DFT results

CrAu (space group P4/mmm) by PBE -> maximum local magnetic moment 3.36 μB, net magnetization 0.00 T, modulus of the electron spin polarization P(EF) 0.0 %, ferromagnetic stabilization energy relative to the lowest competing magnetic order -431 meV per magnetic atom
Hf2VCN2 (space group P3m1) by PET-MAD-S 1.6 (machine-learned potential) (remark: without LO-TO splitting) -> ω_max(Γ) 642 cm⁻¹
half-Heusler LiZnSb by r2SCAN -> bulk modulus K 47 GPa
BaSrI4 (space group Pca21) by HSEsol -> V/N 43.2 A^3/atom